C14H10CuN4O6S2 (P-1) | r²SCAN+rVV10 | Cu 3d PDOS per atom integrated over occupied states 9.2 | centre of gravity of the occupied Cu 3d states with respect to the top of the valence band -1.87 eV | C 2p PDOS per atom integrated over occupied states 2.7 | centre of gravity of the occupied C 2p states with respect to the top of the valence band -5.45 eV | O 2p PDOS per atom integrated over occupied states 4.8 | centre of gravity of the occupied O 2p states with respect to the top of the valence band -4.07 eV
F6MnSr2 (#136) | r²SCAN+U | Mn 3d PDOS per atom integrated over occupied states 5.1 | centre of gravity of the occupied Mn 3d states with respect to the top of the valence band -1.58 eV | F 2p PDOS per atom integrated over occupied states 5.8 | centre of gravity of the occupied F 2p states with respect to the top of the valence band -3.79 eV
Bi2ErIO4 (#123) | DFT-r2SCAN | Er 5d PDOS per atom integrated over occupied states 1.1 | centre of gravity of the occupied Er 5d states with respect to the top of the valence band -3.45 eV | Bi 6s PDOS per atom integrated over occupied states 1.7 | centre of gravity of the occupied Bi 6s states with respect to the top of the valence band -8.70 eV | Bi 6p PDOS per atom integrated over occupied states 1.5 | centre of gravity of the occupied Bi 6p states with respect to the top of the valence band -3.81 eV
BrCl2Na3 (#164) | DFT-r2SCAN | Br 4p PDOS per atom integrated over occupied states 5.7 | centre of gravity of the occupied Br 4p states with respect to the top of the valence band -0.90 eV | Cl 3p PDOS per atom integrated over occupied states 5.8 | centre of gravity of the occupied Cl 3p states with respect to the top of the valence band -1.59 eV
NbSnV (#107) | DFT-r2SCAN | Nb 4d PDOS per atom integrated over occupied states 4.5 | EF-referenced center of mass of the occupied Nb 4d partial DOS -2.07 eV | V 3d PDOS per atom integrated over occupied states 3.9 | EF-referenced center of mass of the occupied V 3d partial DOS -1.55 eV | Sn 5s PDOS per atom integrated over occupied states 1.3 | EF-referenced center of mass of the occupied Sn 5s partial DOS -8.40 eV
Ba3O5Pt (#127) | DFT-r2SCAN | Ba 5p PDOS per atom integrated over occupied states 5.9 | EF-referenced center of mass of the occupied Ba 5p partial DOS -11.56 eV | Pt 5d PDOS per atom integrated over occupied states 7.7 | EF-referenced center of mass of the occupied Pt 5d partial DOS -4.12 eV | O 2p PDOS per atom integrated over occupied states 5.1 | EF-referenced center of mass of the occupied O 2p partial DOS -2.48 eV
BaCuSn4 (#63) | DFT-r2SCAN | Sn 5p PDOS per atom integrated over occupied states 2.8 | EF-referenced center of mass of the occupied Sn 5p partial DOS -2.91 eV
CrPd9Ti2 (#123) | DFT-r2SCAN | Ti 3d PDOS per atom integrated over occupied states 2.6 | EF-referenced center of mass of the occupied Ti 3d partial DOS -2.58 eV | Cr 3d PDOS per atom integrated over occupied states 4.8 | EF-referenced center of mass of the occupied Cr 3d partial DOS -1.57 eV | Pd 4d PDOS per atom integrated over occupied states 9.3 | EF-referenced center of mass of the occupied Pd 4d partial DOS -3.04 eV
CaGe2SrZn2 (#164) | DFT-r2SCAN | Zn 3d PDOS per atom integrated over occupied states 10 | EF-referenced center of mass of the occupied Zn 3d partial DOS -7.89 eV | Ge 4s PDOS per atom integrated over occupied states 1.7 | EF-referenced center of mass of the occupied Ge 4s partial DOS -8.77 eV | Ge 4p PDOS per atom integrated over occupied states 4.3 | EF-referenced center of mass of the occupied Ge 4p partial DOS -2.41 eV
Ba3Mg4Zn4 (I-43m) | DFT-r2SCAN | Ba 5p PDOS per atom integrated over occupied states 6.0 | EF-referenced center of mass of the occupied Ba 5p partial DOS -14.16 eV | Zn 3d PDOS per atom integrated over occupied states 10 | EF-referenced center of mass of the occupied Zn 3d partial DOS -7.23 eV
Rh3Si2Zn2 (#166) | DFT-r2SCAN | Rh 4d PDOS per atom integrated over occupied states 8.5 | EF-referenced center of mass of the occupied Rh 4d partial DOS -3.09 eV | Zn 3d PDOS per atom integrated over occupied states 10 | EF-referenced center of mass of the occupied Zn 3d partial DOS -7.14 eV | Si 3p PDOS per atom integrated over occupied states 2.8 | EF-referenced center of mass of the occupied Si 3p partial DOS -4.49 eV
TaNb4Se2S2 (C2/m) | DFT-r2SCAN | S 3p PDOS per atom integrated over occupied states 4.3 | EF-referenced center of mass of the occupied S 3p partial DOS -5.85 eV
Fe5Ga7La (#44) | DFT-r2SCAN | La 5d PDOS per atom integrated over occupied states 2.6 | EF-referenced center of mass of the occupied La 5d partial DOS -2.81 eV | La 4f PDOS per atom integrated over occupied states 0.2 | EF-referenced center of mass of the occupied La 4f partial DOS -1.87 eV | Fe 3d PDOS per atom integrated over occupied states 6.7 | EF-referenced center of mass of the occupied Fe 3d partial DOS -2.65 eV
Mn3Ru (#71) | DFT-r2SCAN | Mn 3d PDOS per atom integrated over occupied states 5.6 | EF-referenced center of mass of the occupied Mn 3d partial DOS -3.27 eV | Ru 4d PDOS per atom integrated over occupied states 7.6 | EF-referenced center of mass of the occupied Ru 4d partial DOS -2.44 eV
K2O2STi (#15) | DFT-r2SCAN | S 3p PDOS per atom integrated over occupied states 5.0 | centre of gravity of the occupied S 3p states with respect to the top of the valence band -0.99 eV
ScCuAs2 (I4/mmm) | DFT-r2SCAN | Sc 3d PDOS per atom integrated over occupied states 1.9 | EF-referenced center of mass of the occupied Sc 3d partial DOS -2.59 eV | Cu 3d PDOS per atom integrated over occupied states 9.7 | EF-referenced center of mass of the occupied Cu 3d partial DOS -3.23 eV | As 4s PDOS per atom integrated over occupied states 1.7 | EF-referenced center of mass of the occupied As 4s partial DOS -11.26 eV
C4H8Br4STe (#2) | r²SCAN+rVV10 | C 2p PDOS per atom integrated over occupied states 3.2 | H 1s PDOS per atom integrated over occupied states 0.7 | centre of gravity of the occupied H 1s states with respect to the top of the valence band -4.97 eV | Te 5s PDOS per atom integrated over occupied states 2.0 | centre of gravity of the occupied Te 5s states with respect to the top of the valence band -11.17 eV | Te 5p PDOS per atom integrated over occupied states 2.9
MgNiP (#62) | DFT-r2SCAN | Ni 3d PDOS per atom integrated over occupied states 9.0 | EF-referenced center of mass of the occupied Ni 3d partial DOS -2.39 eV | P 3p PDOS per atom integrated over occupied states 4.4 | EF-referenced center of mass of the occupied P 3p partial DOS -4.69 eV
Nb2V3Pt (P63/mmc) | DFT-r2SCAN | Nb 4d PDOS per atom integrated over occupied states 4.2 | EF-referenced center of mass of the occupied Nb 4d partial DOS -2.02 eV | V 3d PDOS per atom integrated over occupied states 4.0 | EF-referenced center of mass of the occupied V 3d partial DOS -1.67 eV | Pt 5d PDOS per atom integrated over occupied states 8.7 | EF-referenced center of mass of the occupied Pt 5d partial DOS -4.78 eV
C12H12BiCl3N2 (#2) | r²SCAN+rVV10 | Bi 6s PDOS per atom integrated over occupied states 2.0 | centre of gravity of the occupied Bi 6s states with respect to the top of the valence band -8.63 eV | Bi 6p PDOS per atom integrated over occupied states 1.5 | centre of gravity of the occupied Bi 6p states with respect to the top of the valence band -3.07 eV | Cl 3p PDOS per atom integrated over occupied states 5.5 | centre of gravity of the occupied Cl 3p states with respect to the top of the valence band -1.57 eV
C11H17Cl3O4 (P21) | r²SCAN+rVV10 | C 2p PDOS per atom integrated over occupied states 2.7 | centre of gravity of the occupied C 2p states with respect to the top of the valence band -4.39 eV | H 1s PDOS per atom integrated over occupied states 0.7 | centre of gravity of the occupied H 1s states with respect to the top of the valence band -4.73 eV | O 2p PDOS per atom integrated over occupied states 4.7 | centre of gravity of the occupied O 2p states with respect to the top of the valence band -3.26 eV
NbRhGe (P-6m2) | DFT-r2SCAN | Ge 4p PDOS per atom integrated over occupied states 2.8 | EF-referenced center of mass of the occupied Ge 4p partial DOS -4.09 eV
Ce2O12P3Rb (#167) | DFT-r2SCAN | P 3p PDOS per atom integrated over occupied states 1.0 | centre of gravity of the occupied P 3p states with respect to the top of the valence band -4.62 eV | O 2p PDOS per atom integrated over occupied states 4.9 | centre of gravity of the occupied O 2p states with respect to the top of the valence band -2.35 eV
Ag2CaF8Tl (#10) | DFT-r2SCAN | F 2p PDOS per atom integrated over occupied states 5.7 | EF-referenced center of mass of the occupied F 2p partial DOS -3.76 eV